crystal & space group & functional & result \\
\hline
CdCl$_{6}$LaRb & P-31c & r²SCAN+rVV10 shifted to the HSE06 gap & refractive index perpendicular to the c axis at 589 nm 1.71; refractive index along the c axis at 589 nm 1.68 \\
BaLaNiSe$_{3}$ & Cmcm & r²SCAN+rVV10 shifted to the HSE06 gap & refractive index along the a axis at 589 nm 2.77; refractive index along the b axis at 589 nm 2.18; refractive index along the c axis at 589 nm 2.16 \\